Computed values

When SrTcH9 [P63/mmc] is calculated with DFT (r2SCAN), the conventional cell volume (22 atoms) is 199.3 Å³. When PbSnSb2 [#160] is calculated with MACE-MPA-0 (machine-learned potential), the unit cell volume (hexagonal axes) is 386.5 Å³ and the number of atoms in the cell is 12. When Ba3Rh2Ga4 [#12] is calculated with DFT (r2SCAN), the unit-cell volume (18 atoms) is 473.0 Å³ and the volume per atom is 26.28 Å³. When BN [#194] is calculated with DFT-LDA, the cell volume V (Z = 2) is 34.82 Å³. We ran PET-OMat-S (machine-learned potential) on TiAl3-type VPd3 and found that its unit cell volume is 116.9 Å³ and its number of formula units Z is 2. When SrFeF5 [#14] is calculated with r²SCAN+U, the unit-cell volume is 749.8 Å³, the number of atoms in the cell is 56 and the volume per atom is 13.39 Å³. When B2NAs [#156] is calculated with GFN1-xTB (tight binding) (remark: doubtful: it relaxed to a cell whose proportions differ from the given one's by over 8%), the conventional cell volume is 139.9 Å³ and the number of formula units Z is 3. We ran SevenNet-0 (machine-learned potential) on SrSnF6 [#71] and found that its cell volume V is 342.5 Å³, its number of atoms in the cell is 16 and its volume per atom is 21.40 Å³.